Gd3BiRu4O14 (R-3m, no. 166), Gd-155 Mossbauer data; r2SCAN; gadolinium isomer shift δIS (rel. to source in SmPd3 matrix) 0.54 mm/s; quadrupole coupling eQV_zz at the Gd site -11.02 mm/s; EFG tensor eigenvalue Vzz for Gd -25.0 ×10²¹ V/m²
Gd2Cr2C3 (C2/m, no. 12), Gd-155 Mossbauer data; r2SCAN; gadolinium isomer shift δIS (rel. to source in SmPd3 matrix) 0.45 mm/s; quadrupole coupling eQV_zz at the Gd site -7.28 mm/s; EFG tensor eigenvalue Vzz for Gd -16.5 ×10²¹ V/m²; electric field gradient asymmetry η at the gadolinium nucleus 0.70
GdTcRhSi2 (I-4m2, no. 119), Gd-155 Mossbauer data; r2SCAN; gadolinium isomer shift δIS (rel. to source in SmPd3 matrix) 0.47 mm/s; quadrupole coupling eQV_zz at the Gd site -7.60 mm/s; EFG tensor eigenvalue Vzz for Gd -17.3 ×10²¹ V/m²; electric field gradient asymmetry η at the gadolinium nucleus 0.00